r2SCAN+DMFT at 600 K with a fixed double counting, paramagnetic, with an assumed rate for phonons gives Mn9As3Te4 (I-4m2) (double counting: fixed, bands: r2scan, kelvin: 600) an electrical resistivity at 600 K from dynamical mean-field theory of 1106 uOhm cm and a Seebeck coefficient S of the paramagnetic phase at T = 600 K from DMFT of -11 μV/K.
r2SCAN+DMFT at 600 K with a fixed double counting, paramagnetic, with an assumed rate for phonons predicts that FeMnSi₂ (P2₁) (double counting: fixed, bands: r2scan, kelvin: 600) (remark: with mostly assumed scattering) has an electrical resistivity at 600 K from dynamical mean-field theory of 204 uOhm cm.